DFT results

anti-CdI2-type Ti₂O was studied in MACE-MPA-0 (machine-learned potential), where its volume of the conventional unit cell equals 36.46 Å³ and its number of formula units Z equals 1.
orthorhombic-I HfO₂ was studied in GGA-PBEsol, where its conventional cell volume equals 262.8 Å³ and its number of formula units Z equals 8.
Within r2SCAN meta-GGA, Cs2Rb2(N3)3Cl (Pn-3) is found to have a cell volume (28 atoms) of 627.2 Å³ and a volume per atom of 22.40 Å³.
MoBS (P-3m1) was studied in r2SCAN meta-GGA, where its volume of the unit cell (Z = 2) equals 82.86 Å³.
ScCuCa₂O₃Se (P4/nmm) was studied in r2SCAN meta-GGA, where its unit-cell volume equals 241.0 Å³, its number of formula units Z equals 2 and its volume per atom equals 15.06 Å³.
PbNb2O6 (C2/m) was studied in GGA-PBEsol, where its unit cell volume (18 atoms) equals 264.4 Å³ and its volume per atom equals 14.69 Å³.
AuMgBaGe₂ (F222) was studied in PET-MAD-S 1.6 (machine-learned potential), where its unit cell volume equals 463.0 Å³ and its number of atoms in the cell equals 20.
Y7InN7 (I4/mmm) was studied in r2SCAN meta-GGA, where its unit cell volume (60 atoms) equals 946.2 Å³.